First-principles data

## TaIr2 (I41/amd), spin-orbit: if heavy
Ziman's formula (on r2SCAN's electron-phonon coupling, with PBEsol's spin-orbit correction) results
temperature coefficient of the phonon-limited resistivity at 300 K (r2SCAN, with any spin-orbit correction): 0.357 % per K

## SrLa4Te5 (I4/mmm)
Ziman's formula (on r2SCAN's electron-phonon coupling, with PBEsol's spin-orbit correction) results
temperature coefficient of the phonon-limited resistivity at 300 K (r2SCAN, with any spin-orbit correction): 0.342 % per K